Simulation summary

At the r²SCAN level, monoclinic Zr6B2CS3 (#12) shows a unscreened plasma energy of free electrons of 4.21 eV, a least unscreened plasma energy over polarisations of 2.44 eV, a lowest plasmon of 19.86 eV, a sunlight absorbed by an opaque piece of 51 %, a daylight through a 10 nm film of 36 % and a width of hyperbolic range of 0.71 eV.
At the r2SCAN+rVV10 level, trigonal Na2PdO6H6 (#147) shows a hole mass (in the ab plane) of 6.2 m_e and a hole mass (along c) of 2.3 m_e.
According to PBEsol+SOC, Pb2CrSbO6 (C2/m) has a calculated band gap of 0.26 eV.
According to r²SCAN, monoclinic CuNi3 (#12) has a states at the Fermi level per eV per atom of its element (Ni 3d) of 0.99 and a states at the Fermi level per eV per atom of its element (Cu 3d) of 0.20.
According to r²SCAN, orthorhombic AlIr2YB (#63) has an interband ε2 (0.5 eV) of 55, an interband ε2 (0.75 eV) of 37, an interband ε2 (1 eV) of 21, an interband ε2 (1.25 eV) of 22, an interband ε2 (1.5 eV) of 23 and an interband ε2 (2 eV) of 16.
At the r2SCAN+rVV10 level, Sn-119 Moessbauer spectrometry of triclinic Sn2CdSrCl8 (#2) shows an isomer shift against CaSnO3 or SnO2 (Sn) of 4.13 mm/s, a quadrupole splitting (Sn) of 0.58 mm/s, a field gradient Vzz (Sn) of -6.79 ×10²¹ V/m² and a field gradient's asymmetry (Sn) of 0.38.
According to r2SCAN+rVV10, monoclinic GaCsC7Sb2 (#12) has a shear modulus of 37 GPa and a Young's modulus of 91 GPa.
At the GGA-PBEsol level, tetragonal PtRh (#123) shows a lowest optical phonon at the zone centre (negative if imaginary) of 165.2 cm⁻¹.